First-principles data

crystal & space group & method & result \\
\hline
Ga$_3$AsSb$_2$ & P3m1 & PET-OMAD-S (machine-learned potential) & volume of the conventional unit cell (6 atoms) 159.3 Å³ \\
La$_2$ZnO$_2$I$_4$ & P$\bar{4}$m2 & r2SCAN+D4 & unit cell volume (Z = 1) 271.2 Å³ \\
GaAl2N3 & P63mc & PET-OMat-S (machine-learned potential) & cell volume 132.0 Å³; number of formula units Z 2 \\
ZnPdPt$_2$O$_6$ & Cmmm & DFT-r2SCAN & conventional cell volume 223.0 Å³; number of formula units Z 2; volume per atom 11.15 Å³ \\